Task: estimate the r2SCAN result for InRhTiO5 [P21/c].
Answer: calculated bandgap energy 1.6 eV

Q: What does HSE06 give for K3Y(BO3)2 [Pnnm, #58]?
A: The calculated bandgap energy is 4.9 eV.

Q: What does r2SCAN+rVV10 give for C10H8I4N2Pd [P21/c]?
A: The calculated bandgap energy is 2.0 eV.

Q: What does r2SCAN give for La2CoGaSn [P4/mmm, #123]?
A: The calculated bandgap energy is 0.0 eV.